Computed values

Sc5IrIn4 (P4/mmm) / r2SCAN / shear modulus 46.3 GPa / Young's modulus 117 GPa / Poisson ratio 0.26 / density 6.87 g/cm³ / hydrostatic bulk modulus 80.7 GPa / universal anisotropy index 0.55
spinel zinc gallate (Fd-3m, #227), zinc-site aluminum, in the growth that favours it most / r2SCAN with HSE06 band edges (remark: further charges may be stable) / formation energy with Fermi level at valence band top (charge +1) -3.43 eV / formation energy with Fermi level at valence band top (charge 0) 0.94 eV
tetragonal Ca3Ni4Si4N3 (I4/mmm, #139) / r2SCAN / elastic constant (C11) 165 GPa / elastic constant (C12) 107 GPa / elastic constant (C13) 96.2 GPa / elastic constant (C33) 289 GPa / elastic constant (C44) 69.9 GPa / elastic constant (C66) 83.2 GPa
tetragonal TiW3 intermetallic (P4/mmm, #123) / r2SCAN (remark: without LO-TO splitting) / top optical phonon 305 cm⁻¹